{"formula": "SrZnP", "sg": "C2/m", "xc": "DFT-PBEsol", "cell volume V [Å³]": 274.3, "number of atoms in the cell": 12, "volume per atom [Å³]": 22.86}